Simulation summary

Formula  Symmetry  Theory  Remark  Result
rhombohedral WS2  -  vdW-DF-cx  -  unit cell volume (hexagonal axes) 159.1 Å³; number of atoms in the cell 9; volume per atom 17.67 Å³
TaTi2VSi4  Pmm2  optB88-vdW  -  volume of the conventional unit cell 118.3 Å³; number of formula units Z 1
RbKCu4Cl4I2  Pm, #6  PET-MAD-S 1.6 (machine-learned potential)  -  cell volume V 318.6 Å³; number of atoms in the cell 12
BaZr2RuGe  P4/nmm  PBEsol  -  cell volume 249.3 Å³; number of formula units Z 2
rutile-type CaCl2  -  HSE06  -  unit-cell volume (Z = 2) 173.4 Å³; volume per atom 28.90 Å³
MgZn2O3  P6_3mc, #186  r²SCAN  -  cell volume V 141.7 Å³; number of formula units Z 2
Zn2P2S6  C2/m, #12  r2SCAN+D4  -  unit cell volume (20 atoms) 397.4 Å³
Cu2CrInO4  C2/m, #12  r²SCAN  not the ground state  volume of the conventional unit cell (16 atoms) 196.2 Å³
Sn2S2SeTe  P3m1, #156  r2SCAN+rVV10  -  volume of the unit cell (12 atoms) 303.4 Å³; volume per atom 25.29 Å³
CdHgZn2Te4  Cm, #8  r²SCAN  -  cell volume V 510.1 Å³; number of formula units Z 2; volume per atom 31.88 Å³
Cs2Li2SeS  P-6m2, #187  HSE06  -  cell volume (6 atoms) 176.7 Å³; volume per atom 29.45 Å³
TlBi3  Im-3m, #229  r2SCAN+rVV10  -  unit cell volume 262.6 Å³; number of formula units Z 2
SrAc2H4S2  I4/mmm, #139  r²SCAN  -  cell volume (18 atoms) 345.4 Å³
HfTi3O8  Cm, #8  PBE  -  volume of the conventional unit cell (24 atoms) 308.8 Å³
TlBiCl6  P312, #149  optB86b-vdW  -  unit cell volume 236.6 Å³; number of formula units Z 1
ThRh2  P6_3/mmc, #194  r2SCAN+SOC  -  volume of the conventional unit cell (Z = 2) 113.4 Å³